DFT results

| Compound | Symmetry | System | Theory | Remark | Highest Γ-point phonon frequency [1/cm] |
|---|---|---|---|---|---|
| Nb-W-Mo compound NbW2Mo9 | Immm | +0.75% biaxial strain in the (010) plane | DFT-PBEsol | without LO-TO splitting | 271 |
| Zr2TiS3H3I3 | Cm | on the lattice of Zr2TiS3H3Br3 | r2SCAN+D3(BJ) | without LO-TO splitting | 1306 |
| Sm-Co-Ga compound SmCo3Ga2 | P6/mmm | - | DFT-r2SCAN | without LO-TO splitting | 286 |
| Ba2Sr(BO3)2 | R-3m | - | DFT-r2SCAN | without LO-TO splitting | 1226 |